[r²SCAN+rVV10] GeAsSe glass (atomic ratio Ge:As:Se = 6:19:75) (remark: a learned potential made the glass): phonon entropy at 300 K = 5.12 k_B per atom, zero-point vibrational energy = 26.0 meV per atom
[r²SCAN] glassy FeNbB (atomic ratio Fe:Nb:B = 59:14:27) (remark: a learned potential made the glass): phonon entropy at 300 K = 2.92 k_B per atom, zero-point vibrational energy = 51.6 meV per atom
[r²SCAN+rVV10] amorphous Ge21S61Te18 (remark: a learned potential made the glass): phonon entropy at 300 K = 4.16 k_B per atom, zero-point vibrational energy = 38.0 meV per atom
[r²SCAN+rVV10] amorphous Si68H32 at 1.885 g/cm³ (remark: a learned potential made the glass; the alloy has partly unmixed): phonon entropy at 300 K = 1.98 k_B per atom, zero-point vibrational energy = 106 meV per atom